Simulation summary

Calculations on F2H4NiO2 in C2/m with vdW-DF yield a unit cell volume (18 atoms) of 156.8 Å³. With r²SCAN+rVV10, we obtain for GaNi2PtSc4 in R-3m a unit cell volume (hexagonal axes, 24 atoms) of 402.9 Å³.